First-principles data

Crystal, Symmetry, Functional, C_abs/V of a small sphere in water (400–700 nm) [μm²/μm³], C_abs/V of a small sphere in water (700–1350 nm) [μm²/μm³]
Hf2Ru5GeB2, P4/mbm, r2SCAN, 7.8, 5.2